* UCo3 [R-3m], (0001) plane strained biaxially by +3%: GGA-PBEsol (0001) out-of-plane strain -2.204 %
* Hf3S2Se3Te [P3m1], (0001) plane strained biaxially by -2.4%: r2SCAN+D3(BJ) (0001) out-of-plane strain 1.089 %
* MoP [P63/mmc], (0001) plane strained biaxially by +1%: r²SCAN (0001) out-of-plane strain -0.626 %
* Zr3S4Te2 [P3m1], (0001) plane strained biaxially by -1%: r2SCAN+D3(BJ) (0001) out-of-plane strain 0.456 %